1. LiSrAlF6 (space group P-31c): r2SCAN+D4 unit cell volume (Z = 2) 226.6 Å³
2. monoclinic Zr4Co3NiSi4 (space group Pm): PET-MAD-S 1.6 (machine-learned potential) unit cell volume 176.4 Å³, number of formula units Z 1